DFT results

Q: What does HSE06 give for the (20-1) surface of LaY3O6 in C2 (ending in LaO2 over Y2O, from the bulk band edges)?
A: The surface ionization energy is 5.56 eV.

Task: estimate the r2SCAN result for the (10-1) surface of SrTaF7 in P21/m (ending in F over 2 F, F, Ta, Sr and 2 F, from the bulk band edges).
Answer: surface ionization energy 9.88 eV

Q: What does r2SCAN+U give for the (001) surface plane of Sr2MnWO6 in P21/c (outermost layer 2 O, subsurface MnW, from the bulk band edges)?
A: The surface ionization energy is 5.20 eV.

Task: estimate the HSE06 result for the (10-10) surface plane of beta-molybdenum disilicide (outermost layer half a plane of Si, subsurface Mo, from the bulk band edges).
Answer: surface ionization energy 4.28 eV

Q: What does AM05 give for the (010) surface plane of FeBi2HfO6 in P21/c (film thickness 9.0 Å)?
A: The surface ionization energy is 3.83 eV.

Task: estimate the r2SCAN result for the (100) surface plane of YZr2F11 in Ibam (outermost layer F (out of ZrF), subsurface 2 F, Zr (out of ZrF) and 2 F, from the bulk band edges).
Answer: surface ionization energy 11.23 eV

Q: What does HSE06 give for the (010) surface plane of Sr6SeTe5 in C2/m (film thickness 6.9 Å)?
A: The surface ionization energy is 4.32 eV.

Task: estimate the r2SCAN result for the (100) surface of SrCu2S2 in Pnma (ending in half a plane of Sr over S, from the bulk band edges).
Answer: surface ionization energy 3.36 eV

Q: What does r2SCAN give for the (100) surface plane of Sr2ZnO3 in Pnma (outermost layer O, subsurface Sr, from the bulk band edges)?
A: The surface ionization energy is 4.97 eV.

Task: estimate the HSE06 result for the (110) surface of YCu7O12 in Im-3 (ending in 2 O over O, from the bulk band edges).
Answer: surface ionization energy 7.95 eV

Task: estimate the r2SCAN result for the (31-2) surface plane of Bi2MgO4 in C2/m (outermost layer Bi, subsurface O, from the bulk band edges).
Answer: surface ionization energy 5.43 eV

Q: What does HSE06 give for the (010) surface plane of RhAsS in Pca21 (outermost layer S, subsurface Rh, from the bulk band edges)?
A: The surface ionization energy is 6.12 eV.